Calculated properties

compound  symmetry  system  functional  result
N1 O1 Sn2 Ti6  C2/m  -  r2SCAN  principal EFG component Vzz at the Sn site 7.04 ×10²¹ V/m²; asymmetry parameter of the electric field gradient at Sn 0.03; principal EFG component Vzz at the O site -2.50 ×10²¹ V/m²; asymmetry parameter of the electric field gradient at O 0.41; magnitude of the O quadrupole coupling constant 1.55 MHz; O NQR frequency ν_NQR (highest line) 0.449 MHz
Cu3 La2 Ru1  Cm  -  r2SCAN  copper 3d occupation number per atom 9.7; Cu 3d-band center vs. EF (occupied states) -3.02 eV
Hg1 Li2 S2 Sn1 Te2  P1  -  PBEsol  hole conductivity effective mass (directional harmonic mean) 0.699 mₑ; energy per atom referenced to the Fmm2 atomic arrangement 43.69 meV/atom
Ga8 Mg2 Pd1  P4/mmm  -  r2SCAN  colour parameter L* 92; color coordinate a* -1; CIELAB b* (+ yellow, − blue) 1; CIELAB chroma C* 2
Cu1 Nb3 Ru4  I4/mmm  -  PBEsol  elastic stiffness constant C33 372.7 GPa; elastic stiffness constant C44 105.3 GPa; Poisson's ratio (Voigt–Reuss–Hill average) 0.325; longitudinal acoustic velocity (polycrystalline average) 6.059 km s⁻¹; polycrystalline shear wave velocity 3.088 km s⁻¹; Debye temperature from elastic constants 420.1 K
K2 O6 Si2 Zn1  C222₁  -  r2SCAN  stiffness coefficient c11 58.9 GPa; stiffness coefficient c12 35.9 GPa; stiffness coefficient c13 38.9 GPa; stiffness coefficient c22 111 GPa; stiffness coefficient c23 39.2 GPa; stiffness coefficient c33 151 GPa
Al4 Bi1 P1 Sb2  P4̄m2  -  LDA  Debye temperature from elastic constants 287.2 K
Ca1 Ge1 Ta1  P4/nmm  (101) surface, 14.3 Å film  LDA  work function 2.8 eV
In1 Na1  Fd3̄m  n-type carriers  HSE06+SOC  maximum power factor divided by relaxation time at room temperature 8.3 ×10¹⁰ W/(m K² s); maximum power factor divided by relaxation time at 600 K 31 ×10¹⁰ W/(m K² s); maximum power factor divided by relaxation time at 900 K 62 ×10¹⁰ W/(m K² s)
ordered PbAs₀.₅P₀.₅  Amm2  -  LDA  N(E) within ~0.4 eV of EF 0.402 states/eV per atom
Al2 C1 N1 Nb4  P3̄m1  -  r2SCAN  imaginary part of the interband dielectric function at 0.5 eV 39; imaginary part of the interband dielectric function at 0.75 eV 28; imaginary part of the interband dielectric function at 1 eV 26; imaginary part of the interband dielectric function at 1.25 eV 24; imaginary part of the interband dielectric function at 1.5 eV 26; imaginary part of the interband dielectric function at 2 eV 20
In1 S4 Sc6  Cmcm  -  r2SCAN  a-axis plasma energy 2.6 eV; ħω_p,b 2.3 eV; plasma frequency ωp along c 1.5 eV
Hf2Zr3Se10  C2/m  sheet, 2 layers  rVV10  cleavage energy Ecl 0.4 J/m^2
Ge1 Ni3 Se5  P2/m  -  r2SCAN  net spin moment 0.0 Bohr magnetons per atom
K2SiTe5  I4/mcm  -  r2SCAN  net spin moment 0.0 Bohr magnetons per atom
Co1 Cu1 O1 S1  P2₁/m  -  r2SCAN  first-neighbor distance r(Cu–O) 1.89 Å; first-neighbor distance r(Co–S) 2.27 Å